Crystal; Space group; Functional; Longitudinal acoustic velocity (vL) [km s⁻¹]; Transverse sound velocity vt [km s⁻¹]; T_Debye [K]
matlockite-type BaClF; No. 129; optB88-vdW; 4.07; 2.14; 249